Simulation summary

compound  space group  functional  result
AuCsSe  No. 63  r²SCAN+rVV10 shifted to the HSE06 gap  refractive index along the a axis at 589 nm 2.05; real part of the refractive index for E ∥ b at 589 nm 2.40; c-axis refractive index at 589 nm 2.51
C₄H₁₁NO₆P₂  No. 2  r²SCAN+rVV10 shifted to the HSE06 gap  refractive index at 589 nm at 42° to the c axis 1.60; real part of the refractive index at 589 nm with the electric field 36° off the a axis 1.63; refractive index at 589 nm at 49° to the c axis 1.65
dysprosium manganite (DyMnO₃)  No. 185  r²SCAN+U shifted to the HSE06 gap  refractive index for 589 nm light polarised normal to the c axis 2.17; c-axis refractive index at 589 nm 2.22
NpMgK₂Se₄  No. 10  r²SCAN+rVV10 shifted to the HSE06 gap  refractive index at 589 nm at 31° to the c axis 2.28; real part of the refractive index for E ∥ b at 589 nm 2.50; real part of the refractive index at 589 nm with the electric field 13° off the a axis 2.55
PtAgCsBr₆  No. 149  r²SCAN+rVV10 shifted to the HSE06 gap  refractive index for 589 nm light polarised normal to the c axis 2.32; c-axis refractive index at 589 nm 2.10
Ca₂NaCl₅  No. 63  r²SCAN+rVV10 shifted to the HSE06 gap  refractive index along the a axis at 589 nm 1.60; real part of the refractive index for E ∥ b at 589 nm 1.61; c-axis refractive index at 589 nm 1.61
Cs2Cu2ZrSe4  C222  r²SCAN+rVV10 shifted to the HSE06 gap  refractive index along the a axis at 589 nm 2.56; real part of the refractive index for E ∥ b at 589 nm 2.38; c-axis refractive index at 589 nm 2.56
Ti₃ScBi₃O₁₂  No. 7  r²SCAN shifted to the HSE06 gap  refractive index at 589 nm at 27° to the c axis 2.37; real part of the refractive index at 589 nm with the electric field 19° off the a axis 2.41; real part of the refractive index for E ∥ b at 589 nm 2.43